formula & space group & theory & result \\
\hline
NbMnRhGa & No. 216 & r²SCAN & Nb-4d N(E_F) per eV per Nb atom 0.76; Mn-3d N(E_F) per eV per Mn atom 0.97; Rh-4d N(E_F) per eV per Rh atom 0.58; Ga-4s N(E_F) per eV per Ga atom 0.037; Ga-4p N(E_F) per eV per Ga atom 0.18 \\
RhPdZnAl & No. 99 & r²SCAN & Rh-4d N(E_F) per eV per Rh atom 0.38; Pd-4d N(E_F) per eV per Pd atom 0.17; Zn-3d N(E_F) per eV per Zn atom 0.008; Al-3p N(E_F) per eV per Al atom 0.26 \\